Calculations on Hg2SnSe4 (I-4, tetragonal) with PBEsol yield a unit cell volume of 388.2 Å³ and a number of atoms in the cell of 14.

With r²SCAN, we obtain for TiTaNb2Ru4 (Amm2, orthorhombic) a unit cell volume (16 atoms) of 247.5 Å³.